Computed values

According to r²SCAN with HSE06 band edges, V$_\text{Hg}$ in HgCdO$_2$ [R$\bar{3}$m] (remark: further charges may be stable) has a ZPL position for electron capture by a center of charge +2 of 1.45 eV.
According to PET-OMAD-S (machine-learned potential), Ba$_2$CuIn [Fm$\bar{3}$m] has a bulk elastic modulus of 24 GPa.
At the r2SCAN meta-GGA level, the (110) surface of beta-MgMoO4 [C2/m] (ending in O over O and Mg) shows an outward displacement of the outermost O atoms relative to the slab centre of -0.09 Å.
According to r2SCAN meta-GGA, Ba$_2$Sr$_7$ (10$\bar{1}$1) [P$\bar{3}$m1] (10.5 Å film) has a nearest-neighbor distance averaged over all atoms of 4.105 Å, a separation of the film's two opposite outermost atomic planes of 10.07 Å and a shortest interatomic contact of 3.985 Å.